CsKZrSe3 in C2/c, no. 15 | r2SCAN+rVV10 | electron DOS mass m_de: 3.0 mₑ | electron effective density of states (Nc) at room temperature: 1.3e+20 per cm³ | energy separation to the next conduction band: 0.26 eV | effective mass (holes): 1.3 mₑ | density of states effective mass of holes: 2.3 mₑ | effective density of states for holes at room temperature: 8.5e+19 per cm³
ordered Mo0.5W1.5IrCu in C222, no. 21 | GGA-PBEsol | electronic DOS in a window of about ±0.4 eV centered on the Fermi energy: 0.924 states/eV per atom | VRH shear modulus G: 85.02 GPa | VRH Young's modulus: 232.7 GPa | highest Γ-point phonon frequency of the simulation cell: 228.2 cm⁻¹ | ΔH_mix relative to W2IrCu (I4/mmm) and Mo2IrCu (I4/mmm): -3.032 meV/atom | Poisson's ratio (Hill): 0.368